Computed values

Calculations on ZrOsSi (Pnma) with HSE06 with spin–orbit coupling yield a undoped Seebeck coefficient (c, 300 K) of 150 μV/K, a undoped Seebeck coefficient (c, 600 K) of 91 μV/K and a undoped Seebeck coefficient (c, 900 K) of 22 μV/K.
Calculations on kesterite Ag2ZnSnTe4 with r²SCAN with spin–orbit coupling (remark: The undoped crystal's own electrons and holes change the coefficient by 10 μV/K or more up to 10¹⁹ per cm³ at 600 K and up to 10¹⁹ at 900 K, and the second set's often at heavier doping and lower temperature too. Those values, of which some even have their sign reversed, hang on the gap, and on giving electrons and holes the same relaxation time. r2SCAN usually makes a gap too narrow. HSE06 gives these bands a gap of 0.69 eV) yield a undoped Seebeck coefficient (a, 300 K) of -357 μV/K, a undoped Seebeck coefficient (a, 600 K) of -167 μV/K, a undoped Seebeck coefficient (a, 900 K) of -92 μV/K, a undoped Seebeck coefficient (c, 300 K) of -302 μV/K, a undoped Seebeck coefficient (c, 600 K) of -136 μV/K and a undoped Seebeck coefficient (c, 900 K) of -30 μV/K.
Calculations on RuBr3 (Pmmn) with r²SCAN with spin–orbit coupling (remark: The undoped crystal's own electrons and holes change the coefficient by 10 μV/K or more up to 10²⁰ per cm³ at 300 K, up to 10²¹ at 600 K and up to 10²¹ at 900 K, and the second set's often at heavier doping and lower temperature too. Those values, of which some even have their sign reversed, hang on the gap, and on giving electrons and holes the same relaxation time. r2SCAN usually makes a gap too narrow. HSE06 gives these bands a gap of 1.11 eV; The holes are so heavy that they may hop rather than move in bands, which the calculation assumes) yield a undoped Seebeck coefficient (300 K) of -188 μV/K, a undoped Seebeck coefficient (600 K) of -118 μV/K and a undoped Seebeck coefficient (900 K) of -93 μV/K.
Calculations on BaPd (Cmcm) with r²SCAN with spin–orbit coupling (remark: The undoped crystal's own electrons and holes change the coefficient by 10 μV/K or more up to 10²⁰ per cm³ at 300 K, up to 10²¹ at 600 K and up to 10²¹ at 900 K, and the second set's often at heavier doping and lower temperature too. Those values hang on the overlap, and on giving electrons and holes the same relaxation time) yield a undoped Seebeck coefficient (c, 300 K) of 59 μV/K, a undoped Seebeck coefficient (c, 600 K) of 63 μV/K and a undoped Seebeck coefficient (c, 900 K) of 48 μV/K.
With r²SCAN with spin–orbit coupling, we obtain for Ag1 Pb1 Pr1 (P63mc) (remark: The undoped crystal's own electrons and holes change the coefficient by 10 μV/K or more up to 10²⁰ per cm³ at 300 K, up to 10²⁰ at 600 K and up to 10²⁰ at 900 K, and the second set's often at heavier doping and lower temperature too. Those values, of which some even have their sign reversed, hang on the overlap, and on giving electrons and holes the same relaxation time. r2SCAN can close a real gap. In the DFT code and without spin-orbit coupling, HSE06 gives these bands no gap) a undoped Seebeck coefficient (300 K) of -23 μV/K, a undoped Seebeck coefficient (600 K) of -33 μV/K and a undoped Seebeck coefficient (900 K) of -33 μV/K.
With r²SCAN with spin–orbit coupling, we obtain for Rh1 Sb1 Th1 (F-43m) (remark: The undoped crystal's own electrons and holes change the coefficient by 10 μV/K or more up to 10¹⁹ per cm³ at 900 K, and the second set's often at heavier doping and lower temperature too. Those values hang on the gap, and on giving electrons and holes the same relaxation time. HSE06 gives these bands a gap of 1.15 eV) a undoped Seebeck coefficient (600 K) of -100 μV/K and a undoped Seebeck coefficient (900 K) of -76 μV/K.
Calculations on ordered RuAs1.5P0.5 (Pm) with HSE06 with spin–orbit coupling yield a undoped Seebeck coefficient (600 K) of 306 μV/K and a undoped Seebeck coefficient (900 K) of 174 μV/K.
With r²SCAN with spin–orbit coupling, we obtain for Ag2 O3 Ti1 (C2/c) a undoped Seebeck coefficient (best conducting, 900 K) of -913 μV/K, a undoped Seebeck coefficient (second, 900 K) of -647 μV/K and a undoped Seebeck coefficient (third, 900 K) of -579 μV/K.
With r²SCAN with spin–orbit coupling, we obtain for H1 W1 (P63/mmc) (remark: The undoped crystal's own electrons and holes change the coefficient by 10 μV/K or more up to 10²¹ per cm³ at 300 K, up to 10²¹ at 600 K and up to 10²¹ at 900 K, and the second set's often at heavier doping and lower temperature too. Those values hang on the overlap, and on giving electrons and holes the same relaxation time. r2SCAN can close a real gap) a undoped Seebeck coefficient (300 K) of 0 μV/K, a undoped Seebeck coefficient (600 K) of 2 μV/K and a undoped Seebeck coefficient (900 K) of 3 μV/K.
Calculations on S3 Sn1 Ti1 (Pnma) with r²SCAN with spin–orbit coupling (remark: The undoped crystal's own electrons and holes change the coefficient by 10 μV/K or more up to 10¹⁹ per cm³ at 600 K and up to 10²⁰ at 900 K, and the second set's often at heavier doping and lower temperature too. Those values hang on the gap, and on giving electrons and holes the same relaxation time. r2SCAN usually makes a gap too narrow. HSE06 gives these bands a gap of 0.82 eV) yield a undoped Seebeck coefficient (300 K) of 185 μV/K, a undoped Seebeck coefficient (600 K) of 88 μV/K and a undoped Seebeck coefficient (900 K) of 50 μV/K.
With HSE06 with spin–orbit coupling, we obtain for antifluorite Mg2Sn (Fm-3m) a undoped Seebeck coefficient (300 K) of -48 μV/K, a undoped Seebeck coefficient (600 K) of -45 μV/K and a undoped Seebeck coefficient (900 K) of -50 μV/K.
With HSE06 with spin–orbit coupling, we obtain for NbRhGe (Pnma) a undoped Seebeck coefficient (300 K) of 15 μV/K, a undoped Seebeck coefficient (600 K) of 15 μV/K and a undoped Seebeck coefficient (900 K) of 14 μV/K.
With r²SCAN with spin–orbit coupling, we obtain for Au1 La1 Sb2 (P4/nmm) (remark: The undoped crystal's own electrons and holes change the coefficient by 10 μV/K or more up to 10²¹ per cm³ at 300 K, up to 10²¹ at 600 K and up to 10²¹ at 900 K, and the second set's often at heavier doping and lower temperature too. Those values, of which some even have their sign reversed, hang on the overlap, and on giving electrons and holes the same relaxation time. r2SCAN can close a real gap. HSE06 gives these bands no gap) a undoped Seebeck coefficient (900 K) of -26 μV/K.
With HSE06 with spin–orbit coupling, we obtain for Ba4SrTe5 (R-3m) a undoped Seebeck coefficient (900 K) of -343 μV/K.
With HSE06 with spin–orbit coupling, we obtain for Cd1 Cu1 Ga1 S3 (Cm) a undoped Seebeck coefficient (900 K) of -474 μV/K.
Calculations on CuGaTeSe (I212121) with HSE06 with spin–orbit coupling yield a undoped Seebeck coefficient (600 K) of -557 μV/K and a undoped Seebeck coefficient (900 K) of -362 μV/K.
With HSE06 with spin–orbit coupling, we obtain for Ba3ThSe7 (Imm2) a undoped Seebeck coefficient (a, 900 K) of -1006 μV/K, a undoped Seebeck coefficient (b, 900 K) of 1155 μV/K and a undoped Seebeck coefficient (c, 900 K) of -801 μV/K.
With r²SCAN with spin–orbit coupling, we obtain for TlCu3Se2 (C2/m) (remark: The undoped crystal's own electrons and holes change the coefficient by 10 μV/K or more up to 10¹⁹ per cm³ at 300 K, up to 10²⁰ at 600 K and up to 10²⁰ at 900 K, and the second set's often at heavier doping and lower temperature too. Those values, of which some even have their sign reversed, hang on the gap, and on giving electrons and holes the same relaxation time. r2SCAN usually makes a gap too narrow. HSE06 gives these bands a gap of 0.62 eV) a undoped Seebeck coefficient (third, 300 K) of -247 μV/K, a undoped Seebeck coefficient (third, 600 K) of -247 μV/K and a undoped Seebeck coefficient (third, 900 K) of -227 μV/K.
Calculations on I1 Nb1 O2 (Pnma) with HSE06 with spin–orbit coupling yield a undoped Seebeck coefficient (b, 900 K) of -465 μV/K.
Calculations on Ba1 Bi2 Zn1 (I4/mmm) with HSE06 with spin–orbit coupling yield a undoped Seebeck coefficient (300 K) of 38 μV/K, a undoped Seebeck coefficient (600 K) of 17 μV/K and a undoped Seebeck coefficient (900 K) of -5 μV/K.
With r²SCAN with spin–orbit coupling, we obtain for NbS3-I (P-1) (remark: The undoped crystal's own electrons and holes change the coefficient by 10 μV/K or more up to 10¹⁹ per cm³ at 600 K and up to 10²⁰ at 900 K, and the second set's often at heavier doping and lower temperature too. Those values, of which some even have their sign reversed, hang on the gap, and on giving electrons and holes the same relaxation time. r2SCAN usually makes a gap too narrow. HSE06 gives these bands a gap of 1.09 eV) a undoped Seebeck coefficient (300 K) of -438 μV/K, a undoped Seebeck coefficient (600 K) of -286 μV/K and a undoped Seebeck coefficient (900 K) of -244 μV/K.
With r²SCAN with spin–orbit coupling, we obtain for Pb1 Sn3 Te4 (Cmmm) (remark: The undoped crystal's own electrons and holes change the coefficient by 10 μV/K or more up to 10¹⁸ per cm³ at 300 K, up to 10¹⁹ at 600 K and up to 10²⁰ at 900 K, and the second set's often at heavier doping and lower temperature too. Those values hang on the gap, and on giving electrons and holes the same relaxation time. r2SCAN usually makes a gap too narrow. HSE06 gives these bands a gap of 0.05 eV) a undoped Seebeck coefficient (a, 300 K) of 30 μV/K, a undoped Seebeck coefficient (a, 600 K) of 48 μV/K, a undoped Seebeck coefficient (a, 900 K) of 68 μV/K, a undoped Seebeck coefficient (b, 300 K) of 35 μV/K, a undoped Seebeck coefficient (b, 600 K) of 49 μV/K and a undoped Seebeck coefficient (b, 900 K) of 66 μV/K.
Calculations on As1 Au3 S3 (R3c) with r²SCAN with spin–orbit coupling yield a undoped Seebeck coefficient (a, 900 K) of -906 μV/K and a undoped Seebeck coefficient (c, 900 K) of -946 μV/K.
With HSE06 with spin–orbit coupling, we obtain for CuCdAlTe3 (Cm) a undoped Seebeck coefficient (best conducting, 900 K) of -254 μV/K, a undoped Seebeck coefficient (second, 900 K) of -321 μV/K and a undoped Seebeck coefficient (third, 900 K) of -563 μV/K.